Computed values

With r2SCAN meta-GGA, we obtain for Ta2Co12P7 in P-6 a modulus of elasticity in shear of 112 GPa, a Young's modulus of elasticity of 292 GPa, a Poisson's ratio of 0.30, a D_calc of 9.13 g/cm³, an incompressibility K of 247 GPa and an elastic anisotropy (universal index) of 0.03.
With r2SCAN meta-GGA, we obtain for Ga3 Zn1 in Cmmm, No. 65 a modulus of elasticity in shear of 7.1 GPa, a Young's modulus of elasticity of 20.6 GPa, a Poisson's ratio of 0.45, a D_calc of 6.76 g/cm³, an incompressibility K of 63.7 GPa and an elastic anisotropy (universal index) of 0.32.
Calculations on Ag1 O6 W1 Zn2 in C2/m, No. 12 with r2SCAN meta-GGA yield a modulus of elasticity in shear of 47.6 GPa, a Young's modulus of elasticity of 127 GPa, a Poisson's ratio of 0.33, a D_calc of 7.09 g/cm³, an incompressibility K of 112 GPa and an elastic anisotropy (universal index) of 2.1.
With r2SCAN meta-GGA, we obtain for Cu1 Ir1 Zr1 in Cmcm, No. 63 a modulus of elasticity in shear of 64 GPa and a Young's modulus of elasticity of 173 GPa.
With r2SCAN+rVV10, we obtain for C6H6O2S in P21/c, No. 14 a modulus of elasticity in shear of 6.6 GPa, a Young's modulus of elasticity of 17.1 GPa, a Poisson's ratio of 0.30, a D_calc of 1.57 g/cm³, an incompressibility K of 13.8 GPa and an elastic anisotropy (universal index) of 2.3.
Calculations on magnesium selenide in Cmc21, No. 36 with r2SCAN meta-GGA yield a modulus of elasticity in shear of 20 GPa and a Young's modulus of elasticity of 53 GPa.
With r2SCAN meta-GGA, we obtain for LaRh6SiAs3 in P-6m2 a modulus of elasticity in shear of 73.4 GPa, a Young's modulus of elasticity of 196 GPa, a Poisson's ratio of 0.33, a D_calc of 9.78 g/cm³, an incompressibility K of 195 GPa and an elastic anisotropy (universal index) of 0.14.
With r2SCAN meta-GGA, we obtain for Ga16 Pd3 Y4 in P4/mmm, No. 123 a modulus of elasticity in shear of 46.3 GPa, a Young's modulus of elasticity of 119 GPa, a Poisson's ratio of 0.28, a D_calc of 7.09 g/cm³, an incompressibility K of 90.7 GPa and an elastic anisotropy (universal index) of 0.15.
As measured, NiFe2O4 (Fd-3m) has a Young's modulus of 180 GPa. As measured, NiFe2O4 (trevorite, Fd-3m) has a shear modulus of 71.3 GPa (ultrasonic). With r2SCAN+U, we obtain for nickel ferrite in C2/m, No. 12 a modulus of elasticity in shear of 76 GPa and a Young's modulus of elasticity of 202 GPa.
With r2SCAN meta-GGA, we obtain for Ag1 F6 Lu1 Rb2 in I4/m, No. 87 a modulus of elasticity in shear of 7.1 GPa, a Young's modulus of elasticity of 20.2 GPa, a Poisson's ratio of 0.43, a D_calc of 5.22 g/cm³, an incompressibility K of 44.5 GPa and an elastic anisotropy (universal index) of 3.3.
Measurements on SrHI (P4/nmm) find a density of 4.43 g/cm³ (PbClF type, 298 K). Calculations on strontium hydride iodide in P4/nmm, No. 129 with r2SCAN+rVV10 yield a modulus of elasticity in shear of 15.4 GPa, a Young's modulus of elasticity of 37.6 GPa, a Poisson's ratio of 0.22, a D_calc of 4.61 g/cm³, an incompressibility K of 16.5 GPa and an elastic anisotropy (universal index) of 4.3.
Calculations on Mg1 Ni3 P4 Rh3 in P-6m2, No. 187 with r2SCAN meta-GGA yield a modulus of elasticity in shear of 64 GPa and a Young's modulus of elasticity of 174 GPa.
Calculations on O8 Pb3 Sr2 in P63mc, No. 186 with r2SCAN meta-GGA yield a modulus of elasticity in shear of 22 GPa and a Young's modulus of elasticity of 61 GPa.
Calculations on Ca4 Ge1 Sb1 in P4/mmm, No. 123 with r2SCAN meta-GGA yield a modulus of elasticity in shear of 24.1 GPa, a Young's modulus of elasticity of 59.8 GPa, a Poisson's ratio of 0.24, a D_calc of 3.06 g/cm³, an incompressibility K of 38.0 GPa and an elastic anisotropy (universal index) of 0.35.
Calculations on As4 Co6 Sc1 in P-6m2, No. 187 with r2SCAN meta-GGA yield a modulus of elasticity in shear of 83.6 GPa, a Young's modulus of elasticity of 214 GPa, a Poisson's ratio of 0.28, a D_calc of 8.17 g/cm³, an incompressibility K of 162 GPa and an elastic anisotropy (universal index) of 0.03.
With r2SCAN meta-GGA, we obtain for Ga3 N5 Ra3 in C2/c, No. 15 a modulus of elasticity in shear of 28 GPa and a Young's modulus of elasticity of 76 GPa.